Computed values

[r2SCAN+U (on a learned potential's structures, which DFT didn't relax again where its forces were small, with any size correction from that potential's own relaxations)] rhombohedral BiFeO3 (space group R3c), ion: Cu, by: interstitial, directions: 1 (remark: here with no correction for the supercell's size): migration barrier for interstitial Cu along the easiest path = 0.835 eV
[r2SCAN (on a learned potential's structures, which DFT didn't relax again where its forces were small, with any size correction from that potential's own relaxations)] Sm2O2(CO3) (space group Cmcm): migration barrier for interstitial Cu along the easiest path = 2.16 eV